With PET-OMAD-S (machine-learned potential), we obtain for Ga5PAsSb3 in #160 a volume of the conventional unit cell (hexagonal axes, 30 atoms) of 766.5 Å³ and a volume per atom of 25.55 Å³. Calculations on SrBiFeTiO6 in #146 with r²SCAN+U yield a unit cell volume (hexagonal axes, Z = 3) of 372.0 Å³.